Calculated properties

Compound & Symmetry & measured & Functional & Result \\
\hline
BiTaO4 & P21 & BiTaO4 (phase not stated): density = 9.149 g/cm³ (from XRD lattice parameters) & r2SCAN & crystal density 10.23 g/cc; ΔE vs. competing phases 96 meV per atom; cohesive energy per atom 5.90 eV atom⁻¹ \\
CaP & Fm-3m & - & PBE & net magnetization 0.00 μB per atom \\